First-principles data

Rb9Te10 (space group P2/m) by r2SCAN+rVV10 (remark: the magnetic order is undecided) -> magnetic moment 0.70 μB/formula unit